First-principles data

crystal, symmetry, functional, result
LaNi5Ge3, Cmcm, r2SCAN, unscreened plasma energy of free electrons 2.60 eV; least unscreened plasma energy over polarisations 2.37 eV; lowest plasmon 15.80 eV; plasmonic quality −ε1/ε2 at 633 nm 0.20; sunlight absorbed by an opaque piece 43 %; daylight through a 10 nm film 30 %
Zr₆IrGa₂, #189, r2SCAN, unscreened plasma energy of free electrons 3.88 eV; least unscreened plasma energy over polarisations 2.66 eV; lowest plasmon 15.66 eV; sunlight absorbed by an opaque piece 43 %; daylight through a 10 nm film 23 %; width of hyperbolic range 0.00 eV